Calculated properties

With hybrid DFT (HSE06), we obtain for KGdP$_{4}$O$_{12}$ in C2/c, #15 a theoretical lowest direct bandgap of 7.44 eV. With r2SCAN+rVV10, we obtain for Ge$_{3}$S$_{5}$ in C2/m, #12 a theoretical lowest direct bandgap of 2.22 eV.